First-principles data

* monoclinic Cs$_2$Rb$_2$RuO$_4$ (C2/m, no. 12): r2SCAN meta-GGA unit-cell volume 409.3 Å³, number of formula units Z 2, volume per atom 22.74 Å³